Simulation summary

Task: estimate the DFT-r2SCAN result for rhombohedral In2ZnSr4 (space group R-3m).
Answer: heat of formation -0.34 eV per atom

Task: estimate the DFT-PBEsol result for cubic NiSiGe (space group F-43m).
Answer: heat of formation -0.30 eV per atom

Q: What does DFT-r2SCAN give for rhombohedral Ge3Bi2S6 (space group R3m) (remark: doubtful: it includes the strain energy of another functional's geometry)?
A: The heat of formation is -0.23 eV per atom.

Q: What does PET-MAD-S 1.6 (machine-learned potential) give for tetragonal AgY2Cd (space group P4/mmm)?
A: The heat of formation is -0.37 eV per atom.